First-principles data

Formula & Space group & Functional & Remark & Total magnetic moment per formula unit [μB] \\
\hline
FeIr2 & P-3m1 & r²SCAN & other calculations of this phase find no net moment & 2.99 \\
AgGe2Te3 & C2/m & r²SCAN+rVV10 & - & 0.00 \\
Ca2MgTe3 & P-3m1 & r²SCAN+rVV10 & - & 0.00 \\
MgCdCoO3 & P3m1 & PBEsol & another spin order may be lower & 3.03 \\